Computed values

We ran r²SCAN on BaAg2Ga2 (I4/mmm) and found that its reflectance trough wavelength is 550 nm and its reflectivity at the bottom of the spectral dip is 58 %.
We ran r²SCAN on Ba2 Ir1 O4 (I4/mmm) (-1.5% strain along the [110] axis, no transverse cell relaxation) and found that its minimum optical phonon frequency ω_min at the Γ point (imaginary modes negative) is 95.68 cm-1.
We ran r2SCAN+U on Cr3 Ni1 O12 Y4 (P-1) and found that its enthalpy of formation is -3.05 eV/atom.
When Ca2 F8 Si1 (C2/m) (300 K) is calculated with r²SCAN, the median velocity of the phonons responsible for heat conduction is 3.1 km/s and the κ-weighted median phonon relaxation time is 2.3 ps.
We ran MS2 on Au1 N1 Sr2 (R-3m) (remark: doubtful: it includes the strain energy of another functional's geometry) and found that its enthalpy of formation is -0.55 eV/atom.
We ran HSE06 on C16H13NO5 (P-1) and found that its calculated minimum vertical gap between the valence and conduction bands is 2.36 eV and its calculated band gap in the presence of spin-orbit coupling is 2.32 eV.
When Li1 Pu4 Tl5 (P4/mmm) is calculated with r²SCAN, the average QTAIM charge of Li is 0.86 e, the average QTAIM charge of Pu is 0.88 e and the average QTAIM charge of Tl is -0.88 e.
We ran r²SCAN on N1 Sn1 Ti2 (R3m) and found that its Ti 3d contribution to N(E_F) in states per eV per Ti atom is 0.91, its Sn 5s contribution to N(E_F) in states per eV per Sn atom is 0.023, its Sn 5p contribution to N(E_F) in states per eV per Sn atom is 0.16 and its N 2p contribution to N(E_F) in states per eV per N atom is 0.071.
We ran r²SCAN on Cu3 N3 Ti4 Zr2 (C2/c) and found that its Zr 4d contribution to N(E_F) in states per eV per Zr atom is 0.84, its Ti 3d contribution to N(E_F) in states per eV per Ti atom is 0.90, its Cu 3d contribution to N(E_F) in states per eV per Cu atom is 0.18 and its N 2p contribution to N(E_F) in states per eV per N atom is 0.10.
We ran GLLB-SC on Kr (Fm-3m) (at 2 GPa) and found that its m_e* is 0.44 m_e. Experimentally, Kr (solid, Fm-3m) at ambient pressure has an electron mass of 0.5 m_e (from Wannier series of methyl iodide impurity, impurity absorption spectra).
When Cl1 Mn2 O4 P1 (Pna2_1) is calculated with r2SCAN+U shifted to the HSE06 gap, the optical absorption edge at 1 μm⁻¹ (direct transitions only) is 5.77 eV, the calculated absorption onset relative to the band gap is 0.62 eV, the optical absorption edge at 10 μm⁻¹ (direct transitions only) is 6.26 eV, the direct-transition absorption coefficient α(589 nm) is 0.00 per μm and the maximum theoretical PV efficiency for a 0.5-micrometer-thick absorber (direct absorption only) is 0.0 %.
We ran r2SCAN+rVV10 on Br2 Cl2 Cs2 Eu1 (I4/mmm) and found that its m_n* parallel to the (001) plane is 0.41 m_e and its electron effective mass along the c axis is 1.2 m_e.
We ran PBEsol on copper substituting for niobium in NbS (niobium monosulfide) (P3m1) (1 out of 18) and found that its ΔE_sub is 1.64 eV.
When Ag1 Gd1 Pb1 Te3 (P2_1/m) is calculated with r2SCAN+rVV10, the energy above the ground-state hull is 18 meV per atom, the E_coh per atom is 3.86 eV/atom, the theoretical density is 7.63 g/cm³ and the E_form (SOC) is -0.813 eV/atom.
When Co2Ni8Ge (C2/m) is calculated with r²SCAN, the main component V_zz of the EFG tensor at Co is 1.67 ×10²¹ V/m², the η_Q(Co) is 0.27, the magnitude of the Co quadrupole coupling constant is 16.9 MHz, the frequency of the uppermost Co NQR line is 3.60 MHz, the main component V_zz of the EFG tensor at Ge is -0.75 ×10²¹ V/m² and the η_Q(Ge) is 0.01.
When As2 Cu1 La1 Na1 Ni1 (P-6m2) ((2+2) SL) is calculated with r²SCAN, the volume is 20.3 Å3/atom.
We ran r²SCAN on Ag3 La2 Y1 (P4/mmm) and found that its spectral width of the hyperbolic regime is 0.00 eV and its interband ε_2 averaged over 800–2500 nm is 27.
We ran r²SCAN on Ga3 O14 Sb1 Si2 Sr3 (P321) and found that its coefficient of thermal expansion (CTE) in the a direction at room temperature is 6.1 ppm/K, its axial thermal expansivity (1/b)(db/dT) at room temperature is 6.1 ppm/K and its linear thermal expansion coefficient along the c axis at room temperature is 6.5 ppm/K.
When Ca3 La3 S8 Y1 (R-3m) is calculated with r2SCAN+rVV10, the interband imaginary permittivity ε″ at 0.5 eV is 1.0, the interband imaginary permittivity ε″ at 0.75 eV is 4.5, the interband imaginary permittivity ε″ at 1 eV is 1.3, the interband imaginary permittivity ε″ at 1.25 eV is 0.62, the interband imaginary permittivity ε″ at 1.5 eV is 0.49 and the interband imaginary permittivity ε″ at 2 eV is 1.2.
When CaFe3(CO3)4 (R3) is calculated with r2SCAN+U, the Fe 3d electron count per atom (filled states) is 6.2, the Fe 3d-band center vs. VBM (occupied states) is -3.26 eV, the C 2p electron count per atom (filled states) is 1.4, the C 2p-band center vs. VBM (occupied states) is -7.76 eV, the O 2p electron count per atom (filled states) is 4.9 and the O 2p-band center vs. VBM (occupied states) is -4.93 eV.
We ran r²SCAN on Au4 Cu1 Y1 Zn2 (R-3m) and found that its elastic constant C11 is 185 GPa, its elastic constant C12 is 95.3 GPa, its elastic constant C13 is 88.7 GPa, its elastic constant C33 is 123 GPa, its elastic constant C44 is 27.6 GPa and its elastic constant C14 is -21.6 GPa.
We ran r²SCAN on V4GaAl (P4/mmm) and found that its magnetic moment is 0.00 μB per atom.
We ran r²SCAN on Ir3 Ti2 Zn2 (C2/m) and found that its worst-axis ρ_0λ is 21.1 ×10⁻¹⁶ Ω m².
When Al1 Ga2 N4 Sc1 (Pmm2) is calculated with rVV10 (remark: doubtful), the hole effective mass (harmonic mean over directions) is 1.410 m_e.